Computed values

Cd3ZnSTe3 (R3m), -1.5% biaxial strain in the (11-20) plane
functional: r2SCAN
frequency of the lowest Γ-point optical mode (negative values denote imaginary frequencies): 23.72 cm⁻¹

Sr2Pt3Ge (R-3m, #166)
functional: MACE-MPA-0 (machine-learned potential)
frequency of the lowest Γ-point optical mode (negative values denote imaginary frequencies): 47.12 cm⁻¹

In5Ga2Sb7 (R3m, #160)
functional: PBEsol
frequency of the lowest Γ-point optical mode (negative values denote imaginary frequencies): 20.53 cm⁻¹
average κL at 300 K: 8.136 W m⁻¹ K⁻¹
in-plane (⊥ c) lattice thermal conductivity at 300 K: 8.573 W m⁻¹ K⁻¹
c-axis κ_lat at 300 K: 7.262 W m⁻¹ K⁻¹
isotopically pure lattice thermal conductivity κ_pure at 300 K, averaged over x, y and z: 8.188 W m⁻¹ K⁻¹

linzhiite (FeSi2), -0.8% isotropic strain within the (001) plane
functional: rev-vdW-DF2
frequency of the lowest Γ-point optical mode (negative values denote imaginary frequencies): 223.8 cm⁻¹